Calculated properties

NbAs2 [C2/m, #12] / HSE06 / volume of the unit cell: 213.0 Å³ / number of formula units Z: 4